According to HSE06 + SOC, holes in Ga2Te5 (space group I4/m) has a Seebeck coefficient at 600 K (doping 1e+18 per cm³) of 684 μV/K, a Seebeck coefficient at 600 K (doping 1e+19 per cm³) of 486 μV/K, a Seebeck coefficient at 600 K (doping 1e+20 per cm³) of 288 μV/K and a Seebeck coefficient at 600 K (doping 1e+21 per cm³) of 97 μV/K.

According to r2SCAN meta-GGA, orthorhombic IrSr2RbO5 (space group Immm, no. 71) has an electron mass (along a) of 30 m_e.

According to r2SCAN+rVV10, rhombohedral LaHI2 (space group R3m, no. 160) has an energy above hull of 0.0 meV/atom, a cohesive energy of 3.88 eV/atom, a density of 5.46 g/cm³ and a formation energy with spin-orbit coupling of -1.504 eV/atom.

According to HSE06 hybrid DFT, monoclinic ThPbBa2O6 (space group P2_1/c, no. 14) has a calculated band gap of 3.6 eV.

According to r2SCAN meta-GGA, orthorhombic RhScGe (space group Pnma, no. 62) has a net moment of 0.0 μB/atom.

According to HSE06 hybrid DFT, MnCrTeO6 (space group C2/c) has a calculated band gap of 1.4 eV.

At the r2SCAN meta-GGA level, Ba2Mg4GaGe3 (space group P-4m2) shows a reflectance (450 nm) of 47 %, a reflectance (550 nm) of 40 %, a reflectance (633 nm) of 36 % and a reflectance (650 nm) of 36 %.

At the r2SCAN meta-GGA level, P on O's site in amorphous Ta2O5 (mean over sites) (remark: the same calculation in HSE06 failed its lab check; a learned potential made the glass) shows a transition level above valence band (+1/0) of 2.83 eV, a transition level above valence band (0/-1) of 2.49 eV and a transition level above valence band (+1/-1) of 2.66 eV.

According to r2SCAN+rVV10 shifted to the HSE06 gap, K2NaAlBi2 (space group Ibam) has a refractive index at long wavelengths of 3.01, an electronic permittivity of 9.08, a refractive index at 589 nm of 3.71, a birefringence at long wavelengths of 0.224, a birefringence at 589 nm of 0.408 and an onset of direct absorption at 1 per μm of 1.20 eV.

At the HSE06 hybrid DFT level, trigonal Ni2CoV3Si3 (space group P3m1, no. 156) shows a calculated band gap of 0.0 eV.

At the r2SCAN meta-GGA level, monoclinic AlCu (space group C2/m, no. 12) shows a highest phonon frequency of 387 cm-1, a mean phonon frequency of 208 cm-1, a Debye temperature of the mean phonon frequency of 399 K, a widest phonon gap of 0 cm-1, a zero point energy of 38.7 meV/atom and an isochoric specific heat at 298 K of 0.501 J/(g K).

According to HSE06 hybrid DFT, monoclinic Ga6ZrMg (space group C2/m, no. 12) (C2/m order) has a calculated band gap of 0.0 eV.